Computed values

MoSi2Zr (Pmc2_1, no. 26) by LDA -> volume 15.3 Å³ per atom
FeO6TeYb (P-31c, no. 163) by HSE06 -> calculated band gap 3.57 eV
trirutile zinc tantalate by r2SCAN -> energy above hull 7 meV/atom, cohesive energy 6.61 eV/atom, density 8.42 g/cm³, formation energy with spin-orbit coupling -2.783 eV/atom
InPdTi6 (Pm-3, no. 200) by PBEsol+DMFT -> largest lasting moment of a d shell in the paramagnet 0.242 μB, largest instantaneous moment of a d shell 1.677 μB
BrCl2CsSn (I4/mcm, no. 140) by r2SCAN+rVV10 shifted to the HSE06 gap -> refractive index at long wavelengths 2.24, electronic permittivity 5.04, refractive index at 589 nm 2.46, birefringence at long wavelengths 0.413, birefringence at 589 nm 0.410, onset of direct absorption at 1 per μm 1.19 eV
CuHfS4Sc (Imma, no. 74) by r2SCAN -> bulk modulus 86 GPa
Zn2SeO (P-4m2) by LDA (remark: without LO-TO splitting) -> highest zone-center phonon frequency 527 cm⁻¹
Ga7Zn3 (C2/m, no. 12) by r2SCAN -> mean Bader basin volume (Zn) 15.7 Å³, mean Bader basin volume (Ga) 17.9 Å³